First-principles data

* K4 Mn1 Mo4 O15 (P3̄), T = 300 K: r2SCAN+U median heat-carrier MFP 13 nm, median speed of heat-carrying phonons 2.0 km s⁻¹, median phonon lifetime (heat-carrying modes) 4.5 ps
* Ca2 Se3 Sr1 (P3̄m1), T = 600 K: r2SCAN+rVV10 median heat-carrier MFP 13 nm, median speed of heat-carrying phonons 2.3 km s⁻¹, median phonon lifetime (heat-carrying modes) 5.9 ps
* Ag1 Ni2 S4 V1 (P4̄2m), T = 600 K: r²SCAN median heat-carrier MFP 15 nm, median speed of heat-carrying phonons 2.0 km s⁻¹, median phonon lifetime (heat-carrying modes) 6.7 ps
* barium tetragermanate-type BaSi₄O₉ (P321), T = 300 K: r²SCAN median heat-carrier MFP 20 nm, median speed of heat-carrying phonons 2.6 km s⁻¹, median phonon lifetime (heat-carrying modes) 9.4 ps